Calculated properties

With SevenNet-0 (machine-learned potential), we obtain for ThCr2Si2-type BaRu2As2 a cell volume V (Z = 2) of 218.3 Å³. With DFT-PBEsol, we obtain for 2H-CuInO2 a conventional cell volume of 109.5 Å³ and a number of formula units Z of 2. With DFT-r2SCAN, we obtain for intermetallic HgLaScCd [F-43m, no. 216] a conventional cell volume (Z = 4) of 418.7 Å³ and a volume per atom of 26.17 Å³. With DFT-PBEsol, we obtain for Rb4ZrTiP4 [I222] a unit cell volume of 644.4 Å³, a number of formula units Z of 2 and a volume per atom of 32.22 Å³. With DFT-r2SCAN, we obtain for CsLiSnBr4Cl2 [C2, no. 5] a cell volume (Z = 2) of 647.5 Å³. With r2SCAN+rVV10, we obtain for ZrSeS [P-3m1, no. 164] a volume of the unit cell of 145.3 Å³, a number of atoms in the cell of 6 and a volume per atom of 24.21 Å³. With MACE-MPA-0 (machine-learned potential), we obtain for intermetallic Rh5Co [P-3m1, no. 164] a volume of the conventional unit cell (6 atoms) of 82.88 Å³. With DFT-PBE, we obtain for InAlAsSb [R3m, no. 160] a volume of the conventional unit cell (hexagonal axes) of 358.7 Å³ and a number of formula units Z of 3. With SevenNet-l3i5 (machine-learned potential), we obtain for HfWTi2O8 (hafnium tungsten titanium oxide) [Imm2, no. 44] a unit-cell volume of 279.8 Å³ and a number of formula units Z of 2. Calculations on K2TaBr6 (potassium tantalum bromide) [P21/c, no. 14] with r2SCAN+rVV10 yield a volume of the conventional unit cell of 560.5 Å³ and a number of atoms in the cell of 18. Calculations on AgSb3O6 [P2/m, no. 10] with DFT (LDA) yield a cell volume V (10 atoms) of 143.5 Å³. Calculations on La3WC3 (lanthanum tungsten carbide) [Cmcm, no. 63] with DFT-r2SCAN yield a cell volume V of 565.0 Å³ and a number of formula units Z of 4. With PBE+D3(BJ), we obtain for TaVS2Se2 [P3m1] a unit cell volume of 114.5 Å³ and a number of atoms in the cell of 6. Calculations on TiVGe2 [P4/mmm] with DFT-PBEsol yield a volume of the unit cell (Z = 1) of 63.91 Å³. Calculations on MgZnO2 (magnesium zinc oxide) [C2/m, no. 12] with SevenNet-l3i5 (machine-learned potential) yield a volume of the unit cell (16 atoms) of 158.8 Å³. With r2SCAN+rVV10, we obtain for Sc3SBr4Cl3 [P3m1, no. 156] a conventional cell volume of 295.7 Å³, a number of atoms in the cell of 11 and a volume per atom of 26.88 Å³. With DFT-r2SCAN, we obtain for Ni7MnS16 (nickel manganese sulfide) [R-3, no. 148] a cell volume V (hexagonal axes, 72 atoms) of 1131 Å³. With SevenNet-0 (machine-learned potential), we obtain for LaPdGa2Ge (lanthanum palladium gallium germanide) [Imm2, no. 44] a volume of the conventional unit cell of 201.1 Å³ and a number of atoms in the cell of 10. With vdW-DF-C09, we obtain for intermetallic LiVRhTl [F-43m, no. 216] a unit cell volume of 241.5 Å³ and a number of atoms in the cell of 16. With optPBE-vdW, we obtain for IrSnSe4 (iridium tin selenide) [P-1, no. 2] a volume of the unit cell (6 atoms) of 147.5 Å³. With DFT (LDA), we obtain for In6PSb5 [P3m1, no. 156] a cell volume V of 386.4 Å³, a number of atoms in the cell of 12 and a volume per atom of 32.20 Å³. Calculations on intermetallic Pd2Cu4Sn [P4/nmm, no. 129] with DFT-r2SCAN yield a volume of the conventional unit cell (Z = 2) of 198.9 Å³ and a volume per atom of 14.21 Å³. With MACE-MPA-0 (machine-learned potential), we obtain for NbW2Si6 [C2/m] a volume of the unit cell (Z = 2) of 248.2 Å³. Calculations on 1T-GeS2 [P-3m1] with rev-vdW-DF2 yield a volume of the conventional unit cell of 59.26 Å³ and a number of atoms in the cell of 3.